Simulation summary

crystal	symmetry	theory	result
trigonal Zn2Cd2MgSr	P-3m1	optB88-vdW	cell volume V 140.9 Å³; number of atoms in the cell 6
hexagonal AlPd2Y	P6_3/mmc	MS-PBEl	volume of the unit cell (Z = 2) 150.2 Å³
Mg3TaSe4	Cmmm	MACE-MPA-0 (machine-learned potential)	volume of the unit cell (16 atoms) 321.8 Å³
SnO2	C2221	PBEsol	cell volume 539.6 Å³; number of atoms in the cell 24; volume per atom 22.48 Å³